crystal; space group; system; theory; remark; theoretical band gap [eV]
D03 Cu3Al; -; 20 GPa; PBE; -; 0.00
stishovite-type BeF2; -; -; GW (G0W0@PBE); -; 12.81
monoclinic SrCdSn2O6; C2/m; -; HSE06; -; 3.71
Mo4S5Se3; Pm; +0.8% biaxial strain in the (001) plane; GFN1-xTB (tight binding); -; 1.28
AlAsO4; Cmmm; -; HSE06; -; 3.62
alpha-NaVO2; -; -; r2SCAN+U+rVV10; -; 0.98
La4ScMg3; Cmmm; -; PBE; -; 0.00
orthorhombic TlBa2InS4; Ama2; -; HSE06; -; 2.83
tetragonal In2SiS4; I-4; -; HSE06; -; 2.19
InNiO3; P4mm; -; PBE; not the ground state; 0.00
tetragonal RbLuTiO4; P4/nmm; -; HSE06; -; 3.52
tetragonal Cd2BeSe3; I-4m2; -; PBEsol; -; 1.02
tetragonal Pb4Fe5O11; I-4; -; r2SCAN+U; -; 1.77
GeSb2S4; -; ultrathin sheet, +1% in-plane biaxial strain; optB88-vdW; doubtful: so small a gap may close between the k-points; 0.05
rhombohedral Sr3ZnS4; R3m; -; HSE06; -; 2.20
K2PtBr4; P4/mmm; -1% biaxial strain in the (001) plane; r2SCAN; -; 1.68